Simulation summary

crystal  space group  system  theory  ΔE$_{ads}$ of undissociated NH$_3$ at the r²SCAN level [eV]
NaCo2Si3  Cmcm  (100) face  r²SCAN  -0.92